Cs2NiPdCoS4 in C2/m was studied in r²SCAN+rVV10 (remark: another spin order may be lower), where its net magnetic moment equals 1.00 μB/formula unit.

La7Y24AlO48 in R-3 was studied in HSE06, where its total spin moment per formula unit equals 0.00 μB.

RuMgLiGe in F-43m was studied in r²SCAN, where its magnetic moment per formula unit equals 0.00 μB.

Within PBEsol, half-Heusler BiCuMg in F-43m is found to have a total spin moment of 0.00 μB/formula unit.

Within r²SCAN+rVV10, KLi<sub>11</sub>B<sub>2</sub>P<sub>6</sub>O<sub>16</sub> in Imm2 is found to have a total magnetic moment of 0.00 μB per formula unit.

CrAsS<sub>4</sub> in C2/m was studied in optB88-vdW (remark: other calculations of this phase find no net moment), where its magnetic moment per formula unit equals 3.0 μB.

V<sub>7</sub>TiO<sub>16</sub> in Pm was studied in r²SCAN, where its magnetic moment equals 7.00 μB per formula unit.

Al<sub>5</sub>RhTi in P4/mmm was studied in r²SCAN, where its net moment equals 0.00 μB/formula unit.